DFT results

Q: What does r2SCAN+U give for NbO8Ti3 (Cmc21)?
A: The energy separation to the next valence band of the same spin is 2.95 eV.

Q: What does r2SCAN+rVV10 give for bismuth(III) fluoride (Cmcm)?
A: The minimum Bi–F interatomic distance is 2.27 Å.

Task: estimate the PBEsol result for C2ScTa (Pmmn) (-1% [100] uniaxial strain).
Answer: V/N 11 Å³ per atom

Q: What does r2SCAN+rVV10 give for Bi3Sr3Y (P213)?
A: The formation energy is -1.1 eV per atom.